Simulation summary

PET-OMAD-S+D3(BJ) (machine-learned potential) predicts that In4ZrTe4 (space group P-1) has a lowest zone-centre optic mode frequency (negative when imaginary) of 17.81 cm⁻¹.
MACE-MPA-0 (machine-learned potential) gives monoclinic GaHf₄In (space group No. 12) a lowest zone-centre optic mode frequency (negative when imaginary) of 38.90 cm⁻¹.
GFN1-xTB (tight binding) predicts that trigonal Mo₂SSe₃ (space group No. 156) (remark: doubtful: it relaxed to a cell whose proportions differ from the given one's by over 8%) has a lowest zone-centre optic mode frequency (negative when imaginary) of 16.83 cm⁻¹.
EAM (force field) predicts that cubic AlCuNiZr (space group No. 216) (+1.5% biaxial strain in the (001) plane, other dimensions held) has a lowest zone-centre optic mode frequency (negative when imaginary) of 151.4 cm⁻¹.
PET-OMat-S (machine-learned potential) predicts that orthorhombic Na₂Se (space group No. 43) has a lowest zone-centre optic mode frequency (negative when imaginary) of 20.90 cm⁻¹.
DFT (r2SCAN) predicts that tetragonal Al₂GaP₃ (space group No. 119) (+2% biaxial strain in the (001) plane) has a lowest zone-centre optic mode frequency (negative when imaginary) of 120.2 cm⁻¹, an average lattice thermal conductivity at 300 K of 43.26 W m-1 K-1, an in-plane (⊥ c) lattice thermal conductivity at 300 K of 50.04 W m-1 K-1 and a mean κ_lat of the monoisotopic crystal at T = 300 K of 44.28 W m-1 K-1.
DFT (PBEsol) gives tetragonal AlN₄Sc₂Y (space group No. 99) a lowest zone-centre optic mode frequency (negative when imaginary) of -176.8 cm⁻¹.
PET-OMat-S (machine-learned potential) predicts that orthorhombic Cu₂GeS₃ (space group No. 36) has a lowest zone-centre optic mode frequency (negative when imaginary) of 58.01 cm⁻¹, an average lattice thermal conductivity at 300 K of 4.724 W m-1 K-1 and a mean κ_lat of the monoisotopic crystal at T = 300 K of 4.757 W m-1 K-1. In the lab, Cu2GeS3 (high-temperature modification, F-43m) shows a thermal conductivity of 1.2 W/(m K) (sample with excess chalcogen).
DFT (PBEsol) gives tetragonal Mn₈Pd (space group No. 139) a lowest zone-centre optic mode frequency (negative when imaginary) of 132.8 cm⁻¹.
HSE03 gives MgCdSeS (space group Pmm2) a lowest zone-centre optic mode frequency (negative when imaginary) of 39.03 cm⁻¹.
HSEsol predicts that tetragonal InRh₂Ti (space group No. 123) has a lowest zone-centre optic mode frequency (negative when imaginary) of 126.8 cm⁻¹.
optB86b-vdW predicts that hexagonal MoS₂Se₂Sn (space group No. 187) has a lowest zone-centre optic mode frequency (negative when imaginary) of 29.83 cm⁻¹.
rigid-ion Morse (force field) gives ilmenite-type CaO₃Sn a lowest zone-centre optic mode frequency (negative when imaginary) of 175.2 cm⁻¹.
DFT (PBEsol) predicts that tetragonal FePt₂Zn (space group No. 123) has a lowest zone-centre optic mode frequency (negative when imaginary) of 82.54 cm⁻¹.
DFT (PBEsol) gives rhombohedral O₆Sc₃Y (space group No. 148) a lowest zone-centre optic mode frequency (negative when imaginary) of 134.6 cm⁻¹, an average lattice thermal conductivity at 300 K of 9.095 W m-1 K-1, an in-plane (⊥ c) lattice thermal conductivity at 300 K of 10.32 W m-1 K-1, a c-axis lattice thermal conductivity at 300 K of 6.650 W m-1 K-1 and a mean κ_lat of the monoisotopic crystal at T = 300 K of 9.097 W m-1 K-1.
PET-OMAD-S (machine-learned potential) predicts that Li2PdH6 (space group Fm-3m) has a lowest zone-centre optic mode frequency (negative when imaginary) of -385.5 cm⁻¹.
PET-OMat-S (machine-learned potential) predicts that orthorhombic Co₅Ga₆Os (space group No. 71) has a lowest zone-centre optic mode frequency (negative when imaginary) of 92.28 cm⁻¹.
DFT (r2SCAN) predicts that LaMoN3 (space group Cmcm) has a lowest zone-centre optic mode frequency (negative when imaginary) of 79.68 cm⁻¹.
DFT (r2SCAN) gives tetragonal S₂Sc₄SiSn (space group No. 119) a lowest zone-centre optic mode frequency (negative when imaginary) of 88.87 cm⁻¹.
DFT (r2SCAN) gives monoclinic Ag₅In (space group No. 12) a lowest zone-centre optic mode frequency (negative when imaginary) of 58.58 cm⁻¹.
PET-OMat-S (machine-learned potential) predicts that Sr2CaIn3Bi6 (space group C2/m) (+1.5% shear strain between [001] and [010]) has a lowest zone-centre optic mode frequency (negative when imaginary) of 17.66 cm⁻¹.
PET-OMat-S (machine-learned potential) gives tetragonal P₂Pd₂Y (space group No. 123) a lowest zone-centre optic mode frequency (negative when imaginary) of 58.65 cm⁻¹.
rev-vdW-DF2 gives rhombohedral Bi₂Te₃ (+1.5% uniaxial strain along [11-20]) a lowest zone-centre optic mode frequency (negative when imaginary) of 40.69 cm⁻¹.
DFT (r2SCAN) gives trigonal Al₆As₄PSb (space group No. 156) (on the lattice of Ga6PAs4Sb) a lowest zone-centre optic mode frequency (negative when imaginary) of 41.85 cm⁻¹.
rVV10 gives monoclinic AlCl₆Sc (space group No. 5) a lowest zone-centre optic mode frequency (negative when imaginary) of 86.33 cm⁻¹.
DFT (r2SCAN) gives monoclinic C₃H₉Br₂IS (space group No. 15) (at 4 GPa) a lowest zone-centre optic mode frequency (negative when imaginary) of 26.38 cm⁻¹.
MACE-MPA-0 (machine-learned potential) predicts that rhombohedral AlAs₂B₄P₃ (space group No. 160) (at 6 GPa) has a lowest zone-centre optic mode frequency (negative when imaginary) of 76.20 cm⁻¹.
MACE-MPA-0 (machine-learned potential) gives trigonal C₆CrMoSi₄ (space group No. 156) a lowest zone-centre optic mode frequency (negative when imaginary) of 75.58 cm⁻¹.
HISS gives Ti2HfNi (space group P4/mmm) a lowest zone-centre optic mode frequency (negative when imaginary) of 97.38 cm⁻¹.
DFT (PBEsol) gives rhombohedral BHf₂ (space group No. 160) a lowest zone-centre optic mode frequency (negative when imaginary) of 39.99 cm⁻¹.
MACE-MPA-0 (machine-learned potential) predicts that orthorhombic O₄Rb₂SbTl (space group No. 44) has a lowest zone-centre optic mode frequency (negative when imaginary) of -69.26 cm⁻¹.
MACE-MPA-0 (machine-learned potential) predicts that cubic AlCuLiSc (space group No. 216) (on the lattice of LiScAuAl) has a lowest zone-centre optic mode frequency (negative when imaginary) of 132.2 cm⁻¹.